Simulation summary

Q: What does r2SCAN+rVV10 with HSE06 band edges give for H in an interstitial position (H<sub>i</sub>) in δ-GaSe?
A: The E<sub>ZPL</sub> (hole capture, initial charge 0) is 1.07 eV and the structural relaxation energy after a defect of charge 0 captures a hole is 0.97 eV.